KPZn (No. 194) / r²SCAN+rVV10 / unit-cell volume 142.2 Å³ / number of formula units Z 2
Mg8Zn2S8TeSe (Cm) / DFT (PBEsol) / unit cell volume 923.7 Å³ / number of formula units Z 2
AgAlPtRu (No. 216) / DFT (PBE) / cell volume V (16 atoms) 242.4 Å³
Bi4Pb3Rh3 (No. 140) / r²SCAN+rVV10 / cell volume V (80 atoms) 1874 Å³ / volume per atom 23.42 Å³
CuO2Tl (No. 194) / PW91 / volume of the conventional unit cell (Z = 2) 130.7 Å³
CuLaTe2 (No. 51) / HSE06 hybrid DFT / cell volume 264.4 Å³ / number of atoms in the cell 8
CuLi2Sn (No. 216) / DFT-LDA / unit-cell volume 232.5 Å³ / number of atoms in the cell 16
wolframite-type manganese(II) tungstate / r²SCAN+U+rVV10 / unit cell volume 137.5 Å³ / number of formula units Z 2 / volume per atom 11.46 Å³
As2CdNa2Zn (No. 115) / DFT (PBEsol) / volume of the unit cell 129.9 Å³ / number of formula units Z 1
AgRh2Sn (No. 225) / SCAN / cell volume (Z = 4) 253.8 Å³
AsTeY2 (No. 166) / TM / cell volume (hexagonal axes, Z = 3) 316.1 Å³
CoSn4 (No. 142) / MACE-MPA-0 (machine-learned potential) / unit-cell volume 905.0 Å³ / number of formula units Z 8
CdSiN2 (R3m) / DFT (PBEsol) / unit-cell volume (hexagonal axes) 145.6 Å³ / number of atoms in the cell 12
B6RuW2 (No. 63) / r2SCAN meta-GGA / unit cell volume (36 atoms) 334.4 Å³ / volume per atom 9.290 Å³
Cu3Ta (No. 225) / DFT (PBEsol) / unit cell volume (Z = 4) 205.9 Å³
ceria (cerium dioxide) / DFT (PBE) / cell volume V 163.2 Å³ / number of formula units Z 4
AlGaN2 (No. 156) / PET-OMat-S (machine-learned potential) / conventional cell volume 44.74 Å³ / number of formula units Z 1
CuPt (No. 221) / MEAM (force field) / volume of the unit cell (Z = 1) 25.71 Å³
FLaTe (No. 187) / DFT (PBEsol) / unit cell volume (Z = 1) 70.16 Å³
HfPtGe (Pnma) / SCAN / conventional cell volume (12 atoms) 195.6 Å³
Hf2NScZn (No. 123) / r2SCAN meta-GGA / volume of the conventional unit cell (5 atoms) 83.10 Å³
AgHg2InSe4 (No. 8) / HSEsol / cell volume (Z = 2) 444.0 Å³
BaO6PbSn2 (No. 123) / DFT (PBEsol) (remark: doubtful) / unit cell volume 137.3 Å³ / number of formula units Z 1
Cu4Ni4Rh (No. 139) / r2SCAN meta-GGA / unit cell volume (18 atoms) 204.1 Å³ / volume per atom 11.34 Å³